Simulation summary

crystal  space group  theory  remark  result
MnVAsSb  P3m1, No. 156  DFT-PBE  another spin order may be lower  M_tot per f.u. 3.66 Bohr magnetons
Zr16GeSi7  I422  DFT-r2SCAN  -  total spin moment per formula unit 0.00 μB
Y3Co2Pd  P4/mmm  DFT-r2SCAN  -  net magnetic moment 1.17 μB per formula unit
NiO  R-3m, No. 166  DFT (LDA)  -  net moment 0.00 μB/formula unit
RaMnAs2  Pmm2, No. 25  DFT-r2SCAN  -  total magnetic moment 0.00 μB/formula unit
MnSiN2  P6_3/mmc, No. 194  DFT (LDA)  not the ground state  magnetic moment per formula unit 2.56 μB
Ca3FeN3  P6_3/m, No. 176  SCAN  -  net magnetic moment 0.00 μB per formula unit
BN  F-43m  r²SCAN+rVV10  -  net moment 0.00 μB/formula unit
Mg3Pt3Ge2Sb  Imm2, No. 44  DFT-r2SCAN  -  total magnetic moment 0.00 μB per formula unit
CoNi2In3  P-3m1, No. 164  rVV10  another spin order may be lower  net magnetic moment 1.00 μB/formula unit
Mg7Zn4RuF24  Pmmm, No. 47  DFT-r2SCAN  -  net moment per formula unit 0.00 μB
BaSrCoPb3  Fddd, No. 70  DFT-PBE  -  net moment 0.00 μB/formula unit
CoPt  P4/nmm, No. 129  LDA+SOC  -  total magnetic moment 1.93 μB/formula unit
In16CAs15  I-43m  r²SCAN+rVV10  -  net magnetic moment 0.00 μB/formula unit
Rh2NiCu4  I4/mmm  DFT-r2SCAN  another spin order may be lower  net magnetic moment 1.50 μB per formula unit
Mg30FeVO32  P4/mmm  r²SCAN+U  the magnetic order is undecided  magnetic moment 7.00 μB per formula unit